CH on PtSeS by r²SCAN+rVV10 with HSE06 band edges => electron barrier from the lower sheet into the upper 3.49 eV
TiCrIr₆ intermetallic in P6̄m2, #187, neutral Cr_Ir (site 2 of 2), 24-atom cell, chemical potentials of the pure elements by HSE (remark: doubtful: it includes the strain energy of another functional's geometry) => formation energy -1.09 eV
Pm-3m TmAu(110) on Cmcm CaPtO3(110) by r²SCAN+rVV10 (remark: this method failed a lab check: work of separation) => work of separation 4.95 J/m²
Li2O in Pn-3m by r²SCAN => density 1.40 g/cm³, energy above competing phases 326 meV/atom, cohesive energy 3.65 eV/atom [experiment: Li2O (Fm-3m): density = 2010 kg/m³ (298 K, theoretical density), cohesive energy = 4.01 eV per atom (heats of formation)]
Sc₆Fe₂In intermetallic in Immm, #71 by r²SCAN => nearest neighbours (Fe–Fe) 2.19 Å, nearest neighbours (Sc–Fe) 2.62 Å, nearest neighbours (Sc–In) 2.96 Å
CrRh₃Ir₆ intermetallic in P2₁/m, #11 by r²SCAN => sizes of spin moments (with spin-orbit coupling, Cr) 2.21 μB
amorphous Ti49Ta31Al20 oxide by r²SCAN+rVV10 (remark: a learned potential made the glass) => harmonic heat capacity (500 K) 0.561 J/(g K), harmonic heat capacity (600 K) 0.584 J/(g K)
NaAgF6 in R-3m, at 1.5 GPa by vdW-DF-cx => calculated smallest direct gap 0.714 eV
AgIn₂Po₃I in Cm, #8 by r²SCAN+rVV10 => electron mass (along b) 0.096 m_e, electron mass (at 16° from [10−1]) 0.097 m_e, electron mass (at 18° from [101]) 0.22 m_e
BaMn2Bi2 in I4/mmm, at 0.5 GPa by MACE-MPA-0 (machine-learned potential) => lowest optical phonon at the zone centre (negative if imaginary) 42.05 cm⁻¹
Mn₅FeGe₃ (manganese iron germanide) in P6₃/mcm, #193 by r²SCAN (remark: the magnetic order is undecided) => largest atomic moment 3.51 μB, magnetisation 0.00 T, size of the spin polarisation at Fermi level 0.00 %, lead of parallel spins over the best other order -8 meV per magnetic atom
interface of Ge with GaAs₀.₈₁₂₅P₀.₁₈₇₅, coherently strained to (110)-oriented Ge by HSE06 + SOC => hole barrier from the first layer into the second 0.647 eV, calculated first layer's gap 0.716 eV, calculated second layer's gap 1.440 eV
maricite NaMnPO4 in Pnma by r²SCAN+U => bulk over shear modulus 2.17, longitudinal sound speed 6.49 km/s, transverse sound speed 3.47 km/s, mean sound speed 3.87 km/s, Debye temperature 512 K, minimum lattice thermal conductivity 1.5 W/(m K)
OCl₂ in I4₁/amd, #141, external pressure of 2 GPa by rVV10 => calculated band gap 1.16 eV
HfZrSi₂O₈ in I4̄m2, #119 by r²SCAN => magnetic moment 0.00 μB/atom
interface of Al₀.₃₇₅Ga₀.₆₂₅As with AlAs, coherently strained to (001)-oriented AlAs by HSE06 + SOC => electron barrier from the first layer into the second -0.173 eV, hole barrier from the first layer into the second 0.379 eV, calculated first layer's gap 1.79 eV, calculated second layer's gap 1.99 eV
Ba4Ti3O10 in I4/mmm by r²SCAN shifted to the HSE06 gap => refractive index at long wavelengths 2.21, electronic permittivity 4.90, refractive index at 589 nm 2.30, birefringence at long wavelengths 0.031, birefringence at 589 nm 0.032, Abbe number 19
6R-CaSi2 in R-3m, neutral Si vacancy (site 1 of 2), 24-atom cell by SCAN+rVV10 (remark: doubtful) => density of states within about 0.4 eV of the Fermi level 0.194 states/eV per atom
AlVGe (aluminum vanadium germanide) in P4/nmm, #129 by GGA-PBEsol => resistivity times mean free path, ρλ (in the basal plane) 12.88 10⁻¹⁶ Ω m², resistivity times mean free path, ρλ (along c) 30.97 10⁻¹⁶ Ω m², Poisson's ratio (Hill average) 0.321, longitudinal speed of sound in a polycrystal 6.057 km/s, transverse speed of sound in a polycrystal 3.113 km/s, elastic Debye temperature 419.3 K
AcP in P63/mmc by r²SCAN => formation energy -1.71 eV/atom
Sr6TiO8 in Fm-3m by r²SCAN => bulk modulus 98 GPa
Ti₄Ta₂Mo intermetallic in P1̄, #2 by r²SCAN => calculated band gap with spin-orbit coupling 0.00 eV
NbNi₂Si₂ (niobium nickel silicide) in I4/mmm, #139, (100) surface, t_film = 7.2 Å by r²SCAN => density of states within about 0.2 eV of the Fermi level 0.755 states/eV per atom
Ba₂Zn₄Al₃Sn intermetallic in P4̄m2, #115 by r²SCAN => colour CIELAB (L*) 79, colour CIELAB (a*) 4, colour CIELAB (b*) -3, colour CIELAB (C*) 5
K₄BeAs₂ (potassium beryllium arsenide) in R3̄m, #166 by r²SCAN with the gap of HSE06, with independent particles => highest principal refractive index at 1550 nm 2.44
KBeMnTe₃ (potassium beryllium manganese telluride) in Cmcm, #63 by r²SCAN+rVV10 => magnetisation 0.28 T, spin polarisation at Fermi level 94 %
HfNi2Al5 in I4/mmm by r²SCAN => formation energy -0.58 eV/atom
IrZn2Si in P63/mmc by r²SCAN => shear modulus 70.6 GPa, Young's modulus 185 GPa, Poisson ratio 0.31, density 9.93 g/cm³, hydrostatic bulk modulus 163 GPa, universal anisotropy index 0.62
Sn₃Ge₄Si₅ in Pm, #6, neutral Va_Si (site 4 of 5), 24-atom cell, chemical potentials of the pure elements by HSE (remark: doubtful: it includes the strain energy of another functional's geometry) => formation energy 2.12 eV
Rh₂NbSi (rhodium niobium silicide) in P4/mmm, #123 by r²SCAN => volume 14.0 Å³/atom
CsDyZnSe3 in Cmcm by r²SCAN+rVV10 => hole mass (along a) 0.26 m_e, hole mass (along c) 2.2 m_e, hole mass (along b) 4.3 m_e
Hf₂TaB₆ (hafnium tantalum boride) in P6/mmm, #191 by r²SCAN => formation energy -0.95 eV/atom